With HSE, we obtain for F incorporated on the S sublattice (F_S) in ordered ZnSe0.875S0.125 in F-43m a (+/−) thermodynamic transition level above the valence band edge of 2.12 eV and a (+/−) thermodynamic transition level below the conduction band edge of 0.35 eV. With r2SCAN+rVV10, we obtain for SrAl2Te4 in P4/nbm an energy above hull (E_hull) of 0.0 meV atom⁻¹, a cohesive energy per atom of 3.78 eV per atom, a crystallographic density Dx of 4.69 g/cm3 and a spin-orbit-corrected formation energy per atom of -0.990 eV per atom. Calculations on the barium copper sulfide BaCu4S4 in I4/m with r²SCAN yield a magnetization M of 0.00 μ_B/atom. Calculations on FeCu3 intermetallic in I4/mmm with r2SCAN+rVV10 yield a volume of 11.6 Å³ per atom. Calculations on Fr3KPo2 in P-4m2 with r2SCAN+rVV10 yield an electric field gradient Vzz at K of 0.27 ×10²¹ V/m², a quadrupole asymmetry parameter for potassium of 0.00, a K quadrupolar coupling magnitude of 0.393 MHz, a highest NQR transition frequency for K of 0.196 MHz, an electric field gradient Vzz at Po of 12.3 ×10²¹ V/m² and a quadrupole asymmetry parameter for polonium of 0.98. Calculations on Sc4Rh2In5 in P2/m with r²SCAN yield a reflectance dip wavelength of 410 nm and a minimum reflectance of the dip of 47 %. Calculations on Ga5Al3Te3Se5 in P3m1 (at 1 GPa) with HSE06+D3 yield a calculated energy band gap of 1.13 eV. Calculations on the cesium manganese arsenide CsMnAs in P4/nmm with r2SCAN+rVV10 yield an electric field gradient Vzz at Cs of 0.135 ×10²¹ V/m², a quadrupole asymmetry parameter for cesium of 0.00, a Cs quadrupolar coupling magnitude of 0.011 MHz, a highest NQR transition frequency for Cs of 0.002 MHz, an electric field gradient Vzz at Mn of 2.53 ×10²¹ V/m² and a quadrupole asymmetry parameter for manganese of 0.00.